{"formula": "orthorhombic La2Ni2Sn", "sg": "Cmmm, no. 65", "xc": "r²SCAN", "volume of the unit cell [Å³]": 229.2, "number of formula units Z": 2}